DFT results

BaB$_6$ in Pm$\bar{3}$m, cubic by r2SCAN-L → formation energy -0.5 eV per atom [measured: formation enthalpy = -79.6 kcal/mol (298 K)]
La$_5$Bi$_4$As in I4/mmm, tetragonal by r2SCAN+rVV10 → field gradient Vzz (As) -4.05 ×10²¹ V/m², field gradient's asymmetry (As) 0.00, quadrupole coupling size (As) 30.5 MHz, highest NQR line (As) 15.2 MHz